{"formula": "Ti4CN", "sg": "P21/c", "case": "(001) surface, ending in 2 Ti over CN", "xc": "DFT-r2SCAN", "displacement of surface titanium atoms away from the middle of the slab [Å]": -0.28}
{"formula": "ZrAg2", "sg": "I4/mmm", "case": "(001) surface, ending in Ag over Zr", "xc": "DFT-r2SCAN", "displacement of surface silver atoms away from the middle of the slab [Å]": 0.11}